Simulation summary

compound & symmetry & functional & result \\
\hline
C13H9N2O3ReS & P-1 & HSE06 & calculated smallest direct gap 2.48 eV; calculated E$_g$^SOC 2.45 eV; calculated smallest same-k valence-to-conduction gap with SOC 2.46 eV \\
O$_8$P$_2$SrZr & P$\bar{1}$ & r2SCAN & slope of E$_g$ versus pressure 30.5 meV/GPa; calculated bandgap volume deformation potential α$_V$ -1.98 eV; calculated volume deformation potential of the minimum direct band gap -1.95 eV; bulk modulus −V(∂P/∂V) 65.0 GPa \\
Al$_5$GaInP$_7$ & R3m & PBEsol & mean atomic volume 21 Å3/atom \\
Cu$_2$F$_6$Ge & P4$_2$/mnm & r2SCAN & CIE 1976 lightness 33; color coordinate a* 0.00; b* 2; chroma in the CIE L*a*b* colour space 2 \\